Compound & Symmetry & Method & Volume of the conventional unit cell [Å³] & Number of atoms in the cell \\
\hline
CsO & Immm & PET-OMAD-S (machine-learned potential) & 200.8 & 8 \\